{"compound": "Li2MgCoF6", "space_group": "R3, no. 146", "method": "PBEsol+SOC", "remark": "another spin order may be lower", "magnetic moment [μB per formula unit]": 3.00}
{"compound": "L10 NiFe", "method": "r²SCAN", "magnetic moment [μB per formula unit]": 3.53}
{"compound": "Zr2CoAg", "space_group": "P4/mmm, no. 123", "method": "r²SCAN", "magnetic moment [μB per formula unit]": 0.00}
{"compound": "LiMg6AlO8", "space_group": "Fm-3m", "method": "r2SCAN+rVV10", "magnetic moment [μB per formula unit]": 0.00}
{"compound": "lead selenite (PbSeO3)", "space_group": "Ama2, no. 40", "method": "PBE", "magnetic moment [μB per formula unit]": 0.00}
{"compound": "CaMgNb2O6", "space_group": "R3, no. 146", "method": "r²SCAN", "magnetic moment [μB per formula unit]": 2.0}
{"compound": "Li4Bi3SbSe8", "space_group": "P3m1", "method": "r2SCAN+rVV10", "magnetic moment [μB per formula unit]": 0.00}
{"compound": "tetragonal BiOCl", "space_group": "P4/nmm", "method": "HSE06+D3", "magnetic moment [μB per formula unit]": 0.00}
{"compound": "Ca2Cr2O5", "space_group": "Pbam, no. 55", "method": "PBEsol", "remark": "not the ground state", "magnetic moment [μB per formula unit]": 5.98}
{"compound": "Co5Ni3Al18", "space_group": "Cm, no. 8", "method": "PBE", "magnetic moment [μB per formula unit]": 0.00}
{"compound": "tantalum dioxide (TaO2)", "space_group": "Pca2_1, no. 29", "method": "r²SCAN", "remark": "the magnetic order is undecided", "magnetic moment [μB per formula unit]": 0.00}
{"compound": "Y2Zn3", "space_group": "Cmmm, no. 65", "method": "r²SCAN", "magnetic moment [μB per formula unit]": 0.00}
{"compound": "Tl2Ag2TeS", "space_group": "P2_1/m, no. 11", "method": "r²SCAN", "magnetic moment [μB per formula unit]": 0.00}
{"compound": "Sr3LaAl3TaO12", "space_group": "Amm2", "method": "r²SCAN", "remark": "the magnetic order is undecided", "magnetic moment [μB per formula unit]": 0.99}
{"compound": "La3Co2Ga2N3", "space_group": "I4/mmm, no. 139", "method": "r²SCAN", "magnetic moment [μB per formula unit]": 0.00}
{"compound": "LaYTi2O6", "space_group": "P2_1/m, no. 11", "method": "r²SCAN", "magnetic moment [μB per formula unit]": 0.00}